{"compound": "K2Te3", "space_group": "Pnma", "system": "interstitial H", "method": "r2SCAN+rVV10 with HSE06 band edges", "(+1/−1) defect level above the top of the valence band [eV]": 0.68, "(+1/−1) defect level below the bottom of the conduction band [eV]": 0.59}
{"compound": "monoclinic Ba2CoN2 (010) surface", "space_group": "C2/m", "system": "film thickness 5.6 Å", "method": "DFT (PBEsol)", "mean density of states in a window of roughly ±0.2 eV centred on EF [states/eV per atom]": 0.626, "spin polarisation of the electronic states near the Fermi level [%]": -14.23, "maximum site-projected spin moment [μ_B]": 0.921}